Formula, Symmetry, System, Method, Result
RhCu2Al7, P4/mnc, -, r²SCAN, "electrons per atom (filled shells, Rh 4d) 8.5; band centre from the Fermi level (filled shells, Rh 4d) -3.92 eV; electrons per atom (filled shells, Cu 3d) 9.7; band centre from the Fermi level (filled shells, Cu 3d) -4.31 eV; electrons per atom (filled shells, Al 3p) 2.2; band centre from the Fermi level (filled shells, Al 3p) -4.21 eV"
WRh2Pt, Amm2, -, r²SCAN, absorption of a small sphere in water (400 to 700 nm) 5.8 μm²/μm³; absorption of a small sphere in water (700 to 1350 nm) 2.7 μm²/μm³
BiHf, Pmmn, -, r2SCAN+rVV10, resistivity times mean free path along worst axis 71.1 ×10⁻¹⁶ Ω m²
AuYPbO5, P212121, no spin, r2SCAN+rVV10, computed least direct gap 1.44 eV